{"compound": "barium oxide (BaO)", "space_group": "P63mc", "method": "optB88-vdW", "cell volume (Z = 4) [Å³]": 196.0}
{"compound": "CuScGe", "space_group": "R3m", "method": "r²SCAN", "volume of the conventional unit cell (hexagonal axes) [Å³]": 450.1, "number of formula units Z": 9}
{"compound": "C6Br6", "space_group": "P21/c", "method": "r2SCAN+rVV10", "unit cell volume [Å³]": 492.9, "number of atoms in the cell": 24}
{"compound": "In2CaN2", "space_group": "R-3m", "method": "r²SCAN", "volume of the conventional unit cell (hexagonal axes, 15 atoms) [Å³]": 236.4}
{"compound": "I-Cu2WS4", "space_group": "I-42m", "method": "HSE06+D3", "volume of the unit cell (14 atoms) [Å³]": 282.0}
{"compound": "calcium thiogallate (CaGa2S4)", "space_group": "I4/m", "method": "PET-MAD-S 1.6 (machine-learned potential)", "cell volume (Z = 2) [Å³]": 332.7, "volume per atom [Å³]": 23.76}
{"compound": "PdFeSb4", "space_group": "P2/m", "method": "r²SCAN", "unit cell volume [Å³]": 132.4, "number of atoms in the cell": 6}
{"compound": "half-Heusler RhHfAs", "method": "DFT-LDA", "cell volume [Å³]": 213.3, "number of formula units Z": 4}
{"compound": "Mn6ErGe6", "space_group": "P6/mmm", "method": "r²SCAN", "cell volume (13 atoms) [Å³]": 187.8, "volume per atom [Å³]": 14.45}
{"compound": "Cd3Sn2SeTe4", "space_group": "I4mm", "method": "r²SCAN", "cell volume V [Å³]": 575.6, "number of atoms in the cell": 20}
{"compound": "Al2Ga2NAsP2", "space_group": "Pm", "method": "GFN1-xTB (tight binding)", "conventional cell volume (8 atoms) [Å³]": 158.1}
{"compound": "FeCoN2", "space_group": "P-4m2", "method": "GGA-PBEsol", "volume of the conventional unit cell (Z = 1) [Å³]": 36.81}